rhombohedral AlB6O18ScSr6 [R-3], Be-on-B substitution (BeB) by DD-RSH-CAM (remark: further charges may be stable) → (+1/-1) defect level above the top of the valence band 2.83 eV, (+1/-1) defect level below the bottom of the conduction band 6.21 eV
tetragonal Li3NaO4Si [I41/a], Li vacancy (VLi), site 16f at 0.0 0.39 0.32 by HSE06 (remark: further charges may be stable) → (0/-1) defect level above the top of the valence band 0.84 eV, (0/-1) defect level below the bottom of the conduction band 5.64 eV
Ca(OH)Cl [P63mc], Cl on O's site by r²SCAN with HSE06 band edges → (+1/-1) defect level above the top of the valence band 4.16 eV, (+1/-1) defect level below the bottom of the conduction band 2.73 eV
monoclinic Ca3P14Si8 [P21/c], Ca vacancy (VCa), site 4e at 0.33 0.15 0.83 by r²SCAN with HSE06 band edges (remark: further charges may be stable) → (-1/-2) defect level above the top of the valence band 0.51 eV, (-1/-2) defect level below the bottom of the conduction band 1.01 eV